Simulation summary

Crystal & Symmetry & Method & Remark & Conventional cell volume [Å³] & Number of formula units Z \\
\hline
C2N2Te & Cmce & MACE-MPA-0+D3(BJ) (machine-learned potential) & doubtful: it relaxed to a cell whose proportions differ from the given one's by over 8% & 985.4 & 8 \\